Formula & Symmetry & System & Method & Result \\
\hline
Ti2NbAg4Au2In & P4/mmm & - & linear response in r2SCAN & λ$_e$-ph 0.81 \\
AlTi3N4 & Pm-3m & neutral Al vacancy, Al-rich & DFT (r2SCAN) & unrelaxed E$_{form}$ 0.88 eV; change in total magnetization 0.0 Bohr magnetons \\
magnesium aluminum sulfide MgAl$_4$S$_7$ & Pmn2$_1$, orthorhombic & - & hybrid DFT (HSE06) & computed smallest valence-to-conduction band separation at the same k-point 4.08 eV; computed band gap including spin-orbit coupling 4.06 eV \\
LuNiO3 & P21/c & (001) surface, ending in half a plane of O over Ni and, on the other side, ending in half a plane of O over LuO & DFT (r2SCAN) & mean surface excess energy per unit area 1.95 J m-2; mean tensile surface stress averaged over in-plane directions 0.8 N/m \\